Simulation summary

With HSE06, we obtain for CaZn(SO₄)₂ in C2/m a clamped-ion dielectric permittivity ε(∞) of 2.58, a refraction index of 1.61, a birefringence of 0.015, a normal-incidence reflectivity from ε∞ of 0.054 and an electronic contribution to the polarizability of 12.2 Å³ per formula unit.